Computed values

With r2SCAN+D4, we obtain for PtHf2Se4S2 (space group #156) a lattice thermal conductivity in its worst direction at 300 K by the Boltzmann equation in r2SCAN of 0.68 W/(m K), a share of the lattice thermal conductivity that is tunnelling between modes at 300 K by the Boltzmann equation in r2SCAN of 0.0 %, a mean width of the phonons, as a share of their frequency, in r2SCAN with dispersion forces at 300 K of 2.1 %, a ratio of the lattice thermal conductivity in r2SCAN with dispersion forces at 300 K in the best direction to that in the worst of 39.3, a free path beyond which half of the heat is carried at 300 K by the Boltzmann equation in r2SCAN of 96.5 nm and a mean lattice thermal conductivity with one isotope of each element at 300 K by the Boltzmann equation in r2SCAN of 18.67 W/(m K).